Calculated properties

formula  symmetry  case  theory  peak figure of merit with electrons at 600 K for the lattice scaled from 300 K
ZrSnSe4  P-3m1, trigonal  temperature: 600, bands: hse06, carriers: electrons, doping: 19  derived from AMSET without the carriers' screening of phonons (r2SCAN's bands fitted to HSE06's, with spin-orbit coupling), and from the phonons' Boltzmann equation (r2SCAN+rVV10)  0.218